First-principles data

When Ag5AuZn6 (Cmmm, no. 65) is calculated with r²SCAN, the Im ε_inter at ħω = 3 eV is 10 and the Im ε_inter at ħω = 5 eV is 3.1.
When Mg3Nb6O11 (P-3m1) is calculated with r²SCAN, the bulk modulus divided by modulus of rigidity is 2.07, the longitudinal elastic wave velocity (v_l) is 7.57 km s⁻¹, the transverse acoustic velocity is 4.10 km s⁻¹, the mean acoustic wave velocity is 4.58 km s⁻¹, the Debye temperature is 598 K and the κ_min is 1.7 W/(m·K).
We ran r2SCAN+rVV10 on V2S (P4/nmm, no. 129) and found that its Im ε_inter at ħω = 3 eV is 17 and its Im ε_inter at ħω = 5 eV is 8.1.
When the neutral tin vacancy (site 2 of 2) in TiSn2PtSe8 (P1, no. 1) (24-atom cell) is calculated with vdW-DF2, the average DOS within approximately ±0.4 eV of the Fermi level is 0.297 states/eV per atom.